Simulation summary

Crystal	Symmetry	Functional	Total spin moment [μB/formula unit]
F4NaPd	P2_1/c	PBE	0.00
CrFe4Ge2Ta	R-3m	PBE	3.00